At the HSE level, silver(I) selenate (Ag2SeO4) (No. 70) shows a high-frequency dielectric constant of 3.46, a refractive index of 1.86, a double refraction of 0.024, a below-bandgap Fresnel reflectance of 0.090 and an electronic polarizability of 11.1 Å³ per formula unit.
According to r²SCAN with HSE06 band edges, N on O's site in SrGa2Si2O8 (P21/c) (site 4e at 0.27 0.64 0.01, in the growth that favours it most) has a defect formation enthalpy with the Fermi energy at midgap of 2.56 eV.